{"compound": "AgO7P2Sc", "space_group": "P21/c, monoclinic", "method": "DFT (r2SCAN)", "lattice vibrational entropy at 50 K [J/(mol K)]": 25, "lattice vibrational entropy at 100 K [J/(mol K)]": 67, "lattice vibrational entropy at 200 K [J/(mol K)]": 146, "lattice vibrational entropy at 298 K [J/(mol K)]": 211, "lattice vibrational entropy at 600 K [J/(mol K)]": 360, "lattice vibrational entropy at 1000 K [J/(mol K)]": 487}
{"compound": "Cu4HfSe4", "space_group": "I-42m, tetragonal", "method": "DFT (r2SCAN)", "lattice vibrational entropy at 50 K [J/(mol K)]": 47.7, "lattice vibrational entropy at 100 K [J/(mol K)]": 135.0, "lattice vibrational entropy at 200 K [J/(mol K)]": 264.6, "lattice vibrational entropy at 298 K [J/(mol K)]": 348.3, "lattice vibrational entropy at 600 K [J/(mol K)]": 502.2, "lattice vibrational entropy at 1000 K [J/(mol K)]": 615.6}